r²SCAN+rVV10 run on Rb4Sb2S5 (space group Cm, #8) finished: volume of the conventional unit cell = 742.7 Å³, number of formula units Z = 2, volume per atom = 33.76 Å³
r²SCAN run on LiPHF5 (space group P4/n, #85) finished: conventional cell volume (16 atoms) = 204.3 Å³
r²SCAN+rVV10 run on Y3PtTeI2 (space group R3m, #160) finished: volume of the unit cell (hexagonal axes) = 649.5 Å³, number of atoms in the cell = 21
r²SCANh run on Lu3Ta2O9(OH) (space group Pc, #7) finished: cell volume (Z = 4) = 739.8 Å³
rSCAN run on WSi3C4 (space group P3m1, #156) finished: conventional cell volume (Z = 1) = 87.41 Å³, volume per atom = 10.93 Å³
PET-OMat-S (machine-learned potential) run on Zr3Ta3Si4 (space group Amm2) finished: cell volume V = 343.6 Å³, number of formula units Z = 2
HSE run on ordered CsCuS0.5Se0.5 (space group Amm2, #38) finished: volume of the unit cell = 435.4 Å³, number of atoms in the cell = 12
LAK run on AgGaSe2 (silver gallium selenide) (space group P4_2/m, #84) finished: unit cell volume = 267.3 Å³, number of formula units Z = 2